Computed values

Ba3Sn4P6 (P21/m, no. 11)
functional: DFT-r2SCAN
net moment: 0.00 μB per atom